Computed values

Crystal; Symmetry; System; Theory; Result
RbCsMgBrCl3; I4mm; +2% biaxial strain in the (001) plane; HSE06; "theoretical direct band gap 5.755 eV; strain energy 3.067 meV per atom; mean in-plane normal stress in the tension-positive convention 0.725 GPa"
Ba2La4CuPtO10; Cmmm; -; r2SCAN+U; "energy above the ground-state hull 0.0 meV per atom; calculated density 7.42 g/cm³; ΔH_f (incl. SOC) -2.971 eV/atom"